Within DFT (r2SCAN), LiY3Si2O8F2 [C2/c, #15] is found to have a hull distance of 0.0 meV per atom, an E_coh of 6.59 eV per atom and a D_calc of 4.36 g/cm³.
HfZrTiNi4As4 [Pm] was studied in DFT (r2SCAN), where its Zr NQCC (absolute value) equals 12.0 MHz, its Zr NQR frequency ν_NQR (highest line) equals 3.45 MHz, its EFG Vzz (Ti) equals -2.16 ×10²¹ V/m², its quadrupole asymmetry parameter for titanium equals 0.31, its Ti NQCC (absolute value) equals 12.9 MHz and its Ti NQR frequency ν_NQR (highest line) equals 2.73 MHz.
MgAl2Te4 [I-4, #82] (temperature: 300) was studied in Boltzmann equation in PET-MAD, on a structure that the potential relaxed and DFT didn't, where its off-diagonal share of the lattice thermal conductivity at 300 K in an MLIP-based BTE calculation equals 1.00 %, its 4-phonon scattering normalised by total scattering for heat-transporting modes at 300 K (phonon Boltzmann equation, MLFF) equals 9.0 %, its thermal-conductivity-weighted median phonon mean free path at 300 K from the BTE with a machine-learning interatomic potential equals 85.0 nm, its aa component of the lattice thermal conductivity tensor at 300 K (phonon Boltzmann equation, ML interatomic potential) equals 4.96 W/m·K, its b-axis lattice thermal conductivity at 300 K (machine-learned interatomic potential, phonon BTE) equals 4.96 W/m·K and its κL along c at 300 K (MLIP-BTE) equals 6.59 W/m·K.
fcc Rh(111) on trigonal AgScSe2(10-12) was studied in r²SCAN+rVV10, where its shortest nearest-neighbor distance across the interface equals 2.43 Å and its dipole potential step across the interface equals 0.704 eV.
LaPt2CuGa2 [Cmmm] was studied in DFT (r2SCAN), where its (ρλ)_max (worst transport axis) equals 18.7 ×10⁻¹⁶ Ω m².
Within r²SCAN+rVV10, C14H13AuClN3 [P-1, #2] is found to have a H–C nearest-neighbor distance of 1.08 Å, a N–C nearest-neighbor distance of 1.33 Å, an Au–C nearest-neighbor distance of 1.97 Å and an Au–Cl nearest-neighbor distance of 2.31 Å.
YbAu2In4 [P21/m] was studied in DFT (r2SCAN), where its ħω_p (intraband, unscreened) equals 4.29 eV, its minimum principal-axis bare plasma energy ħω_p,min equals 3.43 eV, its lowest plasmon frequency equals 11.99 eV, its LSPR quality factor −ε′/ε″ (λ = 633 nm) equals 0.25, its solar energy absorption of an opaque layer equals 34 % and its light transmittance τv of a 10 nm layer equals 15 %.
Within DFT (r2SCAN), Sc6ZnP2Se3 [C2/m, #12] is found to have an ε1 at 633 nm of 1.3 and an imaginary part of the dielectric function at 633 nm of 7.5.